GdFeNi4 [No. 51] / phonons alone in PBEsol, with the spins held in order, at 300 K / phonon-limited electron MFP at room temperature 14.3 nm / resistivity due to electron-phonon scattering at room temperature 16.98 micro-ohm cm